Simulation summary

Formula, Space group, Method, Bulk elastic modulus [GPa]
PdLi2O2, "Immm, no. 71", DFT (PBEsol), 99